First-principles data

SnAu2H8 (P-1, No. 2), uniaxial [100] strain of +0.8%; r2SCAN+D3(BJ); longest distance from Au to its first shell of neighbours 2.009 Å; mean transverse strain -0.147 %